Calculated properties

We ran r2SCAN on G-phase Al12Mn (at 600 K) and found that its median heat-carrier MFP is 5.5 nm, its median vg of heat-carrying phonons is 3.5 km s⁻¹ and its median lifetime of the phonons responsible for heat conduction is 1.5 ps.
When CuNaO2 (C2/m) (at 300 K) is calculated with r2SCAN, the median heat-carrier MFP is 26 nm, the median vg of heat-carrying phonons is 4.1 km s⁻¹ and the median lifetime of the phonons responsible for heat conduction is 5.1 ps.
We ran r²SCAN+rVV10 on AsLaSrTe (R3m) (at 300 K) and found that its median heat-carrier MFP is 32 nm, its median vg of heat-carrying phonons is 1.8 km s⁻¹ and its median lifetime of the phonons responsible for heat conduction is 17 ps.
When Ru2TiGe (Fm-3m) (at 300 K) is calculated with r2SCAN, the median heat-carrier MFP is 29 nm, the median vg of heat-carrying phonons is 2.8 km s⁻¹ and the median lifetime of the phonons responsible for heat conduction is 11 ps.
We ran r2SCAN on Bi2FePdZr2 (I-42d) (at 600 K) and found that its median heat-carrier MFP is 29 nm, its median vg of heat-carrying phonons is 2.2 km s⁻¹ and its median lifetime of the phonons responsible for heat conduction is 11 ps.
We ran r2SCAN on B20 CoSi (P213) (at 300 K) and found that its median heat-carrier MFP is 27 nm, its median vg of heat-carrying phonons is 4.0 km s⁻¹ and its median lifetime of the phonons responsible for heat conduction is 6.9 ps.
We ran r2SCAN on HfMnS6Sc2 (R3) (at 600 K) and found that its median heat-carrier MFP is 17 nm, its median vg of heat-carrying phonons is 2.6 km s⁻¹ and its median lifetime of the phonons responsible for heat conduction is 5.7 ps.
When CaLaPS (R3m) (at 600 K) is calculated with r²SCAN+rVV10, the median heat-carrier MFP is 16 nm, the median vg of heat-carrying phonons is 2.5 km s⁻¹ and the median lifetime of the phonons responsible for heat conduction is 5.4 ps.
When CdDy2S4 (Fd-3m) (at 600 K) is calculated with r²SCAN+rVV10, the median heat-carrier MFP is 57 nm, the median vg of heat-carrying phonons is 2.0 km s⁻¹ and the median lifetime of the phonons responsible for heat conduction is 33 ps.
When YScW2N6 (C2/c) (at 600 K) is calculated with r2SCAN, the median heat-carrier MFP is 35 nm, the median vg of heat-carrying phonons is 2.8 km s⁻¹ and the median lifetime of the phonons responsible for heat conduction is 11 ps.
We ran r²SCAN+rVV10 on BeCrCsSe3 (Cmcm) (at 600 K) and found that its median heat-carrier MFP is 5.9 nm, its median vg of heat-carrying phonons is 1.9 km s⁻¹ and its median lifetime of the phonons responsible for heat conduction is 3.4 ps.
When BaMnO6Pt (P312) (at 300 K) is calculated with r2SCAN, the median heat-carrier MFP is 21 nm, the median vg of heat-carrying phonons is 2.4 km s⁻¹ and the median lifetime of the phonons responsible for heat conduction is 10 ps.
We ran r²SCAN+rVV10 on Br3CsMg (P63/mmc) (at 300 K) and found that its median heat-carrier MFP is 5.3 nm, its median vg of heat-carrying phonons is 2.0 km s⁻¹ and its median lifetime of the phonons responsible for heat conduction is 2.3 ps.
When Bi2CaO4 (C2/m) (at 600 K) is calculated with r²SCAN+rVV10, the median heat-carrier MFP is 6.1 nm, the median vg of heat-carrying phonons is 2.2 km s⁻¹ and the median lifetime of the phonons responsible for heat conduction is 3.2 ps.
When SrZr4N6 (Cmcm) (at 600 K) is calculated with r2SCAN, the median heat-carrier MFP is 14 nm, the median vg of heat-carrying phonons is 3.5 km s⁻¹ and the median lifetime of the phonons responsible for heat conduction is 4.2 ps.
We ran r²SCAN+rVV10 on epsilon-InSe (P-6m2) (at 600 K) and found that its median heat-carrier MFP is 36 nm, its median vg of heat-carrying phonons is 1.6 km s⁻¹ and its median lifetime of the phonons responsible for heat conduction is 19 ps.
When AlSiSe3 (P-31m) (at 600 K) is calculated with r²SCAN+rVV10, the median heat-carrier MFP is 26 nm, the median vg of heat-carrying phonons is 3.0 km s⁻¹ and the median lifetime of the phonons responsible for heat conduction is 7.6 ps.
We ran r2SCAN on B2GeO6Sr (R-3) (at 300 K) and found that its median heat-carrier MFP is 49 nm, its median vg of heat-carrying phonons is 3.7 km s⁻¹ and its median lifetime of the phonons responsible for heat conduction is 12 ps.
We ran r2SCAN on A15 IrNb3 (at 300 K) and found that its median heat-carrier MFP is 61 nm, its median vg of heat-carrying phonons is 2.6 km s⁻¹ and its median lifetime of the phonons responsible for heat conduction is 27 ps.
We ran r2SCAN on ordered Ga0.125Al0.875N (Cm) (at 600 K) and found that its median heat-carrier MFP is 200 nm, its median vg of heat-carrying phonons is 5.6 km s⁻¹ and its median lifetime of the phonons responsible for heat conduction is 34 ps.
We ran r2SCAN on AlH3 (Fd-3m) (at 600 K) and found that its median heat-carrier MFP is 37 nm, its median vg of heat-carrying phonons is 4.8 km s⁻¹ and its median lifetime of the phonons responsible for heat conduction is 7.3 ps.
When AlB2Li3O6 (P-1) (at 300 K) is calculated with r2SCAN, the median heat-carrier MFP is 33 nm, the median vg of heat-carrying phonons is 3.8 km s⁻¹ and the median lifetime of the phonons responsible for heat conduction is 7.1 ps.
We ran r2SCAN on MoNTa (P4/nmm) (at 300 K) and found that its median heat-carrier MFP is 88 nm, its median vg of heat-carrying phonons is 2.7 km s⁻¹ and its median lifetime of the phonons responsible for heat conduction is 33 ps.
We ran r²SCAN+U on B2CrInO6 (R-3) (at 600 K) and found that its median heat-carrier MFP is 40 nm, its median vg of heat-carrying phonons is 4.0 km s⁻¹ and its median lifetime of the phonons responsible for heat conduction is 8.1 ps.